Simulation summary

[r2SCAN+rVV10] Tl4BiSc3Te8 (space group R-3m): distance between the nearest scandium and tellurium atoms = 2.96 Å, distance between the nearest bismuth and tellurium atoms = 3.09 Å, distance between the nearest thallium and tellurium atoms = 3.33 Å
[r2SCAN+rVV10] Y3TaO7(010)/Cu2ZnSnS4(001): ideal work of separation = 1.15 J m⁻², shortest film–substrate distance = 2.08 Å, interface dipole barrier = -1.12 eV
[r2SCAN+rVV10 with HSE06 band edges] Cu3TaS4(110) on a cubic ZnS(110) substrate: valence band offset (Cu3TaS4 relative to ZnS) = 0.875 eV, conduction band offset (Cu3TaS4 relative to ZnS) = 0.318 eV
[r2SCAN+rVV10 shifted to the HSE06 gap] orthorhombic Cs4Cl3F (space group Cmmm, orthorhombic): E_onset (direct absorption, α = 1/μm) = 6.28 eV, calculated absorption onset energy minus bandgap = 0.14 eV, E_onset (direct absorption, α = 10/μm) = 6.82 eV, 589 nm absorption coefficient due to k-conserving transitions = 0.00 per μm, theoretical maximum power conversion efficiency of a 0.5 μm thick solar cell from direct absorption = 0.0 %
[r²SCAN] monoclinic La3FeSn3 (space group C2/m, monoclinic): N(E_F) with SOC = 0.47 per eV per atom
[M06-SX] hexagonal UFe3B2 (space group P6/mmm, hexagonal), +1.5% biaxial strain parallel to (0001): electronic density of states near the Fermi level (within about 0.2 eV) = 0.135 states/eV per atom
[HSE06] AlGaS2Te (space group Pmm2), +3% shear strain between [100] and [001] (remark: doubtful): effective mass of electrons = 0.50 m0
[r2SCAN+U] CaMn4Si5O15 (space group P-1): m_h at 3° to [100] = 5.0 m0, hole effective mass at 11° from the b axis = 28 m0
[r2SCAN+U] monoclinic KPb2UCl8 (space group P2/m, monoclinic): energy above the convex hull = 56 meV per atom, ρ = 4.05 g/cm3
[r²SCAN] tetragonal Ba2Pt4CuSb3 (space group P-4m2, tetragonal): ρ = 10.7 g/cm3
[r2SCAN+rVV10] Nb4P2S21 (space group C2): bulk modulus B = 20 GPa
[HSE06] triclinic Mg2Zn4Se5S (space group P1, triclinic): heat of formation = -1.05 eV atom⁻¹